DFT results

At the DD-r²SCANH with spin-orbit coupling level, TiNbN$_3$ (space group R$\bar{3}$, #148) shows a computed E$_{gap}$ of 1.70 eV.
According to DFT (PBE), wurtzite SiGe (space group P63mc) (-2.4% biaxial strain in the (0001) plane) has a computed E$_{gap}$ of 0.30 eV. Experiment gives Si0.5Ge0.5 (alloy, amorphous) an optical gap of 1.43 eV (film, hydrogenated a-Si,Ge:H, about 50 at.% Ge, magnetron sputtered, Tauc plot).